[r2SCAN] monoclinic K2PuO3 (C2/m): net magnetic moment = 0.7 μB/atom
[r2SCANh] tetragonal MnPo (P4/nmm): net magnetic moment = 0.0 μB/atom
[r2SCAN] Co7ZnB4 (Amm2) (remark: the magnetic order is undecided): net magnetic moment = 0.0 μB/atom
[r2SCAN] Ca3TeSe2 (Cmcm): net magnetic moment = 0.0 μB/atom
[HSE06] TiVO3 (R3c): net magnetic moment = 0.0 μB/atom
[r2SCAN] RuRh4Pt7 (P-3m1): net magnetic moment = 0.0 μB/atom
[HSE06] hexagonal SrIn2As2 (P6_3/mmc): net magnetic moment = 0.0 μB/atom
[r2SCAN] CaNb18O45 (C2/m): net magnetic moment = 0.0 μB/atom
[r2SCAN+rVV10] monoclinic WFeBi2 (C2/m): net magnetic moment = 0.0 μB/atom
[r2SCAN] tetragonal KLiSe (P4/nmm): net magnetic moment = 0.0 μB/atom
[r2SCAN+rVV10] triclinic C3H10Cu2N14 (P-1): net magnetic moment = 0.0 μB/atom
[r2SCAN] orthorhombic RbAgCO3 (Ibca): net magnetic moment = 0.0 μB/atom